Compound, System, Theory, Reflectance at 250 nm [%], Plasmonic quality −ε1/ε2 at 250 nm, Lightness L*, Redness a*, Yellowness b*, Chroma C*
zinc-blende indium antimonide, "wavelength: 250, thickness: 10", PBEsol, 61, 0.85, 70, 4, 0.00, 4